FeSc2SnO6 (space group #1) by r2SCAN+U → elastic constant (C11) 297 GPa, elastic constant (C12) 158 GPa, elastic constant (C13) 125 GPa, elastic constant (C22) 281 GPa, elastic constant (C23) 118 GPa, elastic constant (C33) 241 GPa
Y3Pd7Ge4 (space group #12) by DFT (r2SCAN) → elastic constant (C44) 62.6 GPa, elastic constant (C55) 41.4 GPa, elastic constant (C66) 58.1 GPa, elastic constant (C15) -12.4 GPa, elastic constant (C25) -2.1 GPa, elastic constant (C35) 8.1 GPa
Y9Mg5Pt4 (space group #123) by DFT (r2SCAN) → elastic constant (C11) 75.7 GPa, elastic constant (C12) 46.8 GPa, elastic constant (C13) 48.8 GPa, elastic constant (C33) 96.2 GPa, elastic constant (C44) 41.1 GPa, elastic constant (C66) 27.9 GPa
La3Ir3Si7 (space group #38) by DFT (r2SCAN) → elastic constant (C11) 207 GPa, elastic constant (C12) 76.6 GPa, elastic constant (C13) 87.3 GPa, elastic constant (C22) 211 GPa, elastic constant (C23) 96.6 GPa, elastic constant (C33) 241 GPa